Calculated properties

## NdCoH$_{6}$ in R$\bar{3}$m, No. 166
r2SCAN+rVV10 results
remark: 4f moments left out
total magnetic moment per formula unit: 0.00 μB

## Na$_{2}$LiF$_{3}$ in C2/m, No. 12
r²SCAN results
total magnetic moment per formula unit: 0.00 μB

## LiHfIrAu in F$\bar{4}$3m, No. 216
r²SCAN results
total magnetic moment per formula unit: 0.00 μB

## Ba$_{3}$SbP in P2$_{1}$/c, No. 14
r2SCAN+rVV10 results
total magnetic moment per formula unit: 0.00 μB

## NaY(SO$_{4}$)$_{2}$ in I$\bar{4}$, No. 82
r²SCAN results
total magnetic moment per formula unit: 0.00 μB

## SmHO in P4/nmm, No. 129
r²SCAN results
remark: 4f moments left out
total magnetic moment per formula unit: 0.00 μB

## TiMnS$_{4}$ in P2$_{1}$/c, No. 14
WC results
remark: another spin order may be lower
total magnetic moment per formula unit: 1.91 μB

## Cu$_{3}$O$_{4}$ in Fd$\bar{3}$m, No. 227
LDA results
remark: other calculations of this phase find no net moment
total magnetic moment per formula unit: 0.91 μB

## Cs$_{2}$Pd$_{3}$Te$_{4}$ in Fmmm, No. 69
r2SCAN+rVV10 results
total magnetic moment per formula unit: 0.00 μB

## NiSb$_{2}$Te$_{5}$ in P1, No. 1
r2SCAN+rVV10 results
total magnetic moment per formula unit: 0.00 μB

## Sc$_{2}$Cr$_{2}$O$_{7}$ in I4$_{1}$/amd, No. 141
r²SCAN results
total magnetic moment per formula unit: 0.00 μB

## Sr3CaMg2As4 in Cm
r2SCAN+rVV10 results
total magnetic moment per formula unit: 0.00 μB